{"formula": "SiGeO₄ in the SSZ-35 (STF) framework at 4 bar and 320 K", "case": "N₂ containing 5% Cl₂", "xc": "VASP (rev-vdW-DF2)", "selectivity": 118}